CuO₁₄S₂Te₂Tm₂ (P1̄) by DFT-r2SCAN -> size of the spin moment μ_S per copper atom with spin-orbit interaction, neglecting 4f moments 0.68 Bohr magnetons